At the DFT (r2SCAN) level, La6Rh2Ir (P21/c) shows a volume of the unit cell (18 atoms) of 560.0 Å³ and a volume per atom of 31.11 Å³. At the r2SCAN+rVV10 level, hexagonal In₂La₂I (P6₃/mmc, No. 194) shows a conventional cell volume of 320.6 Å³ and a number of atoms in the cell of 10.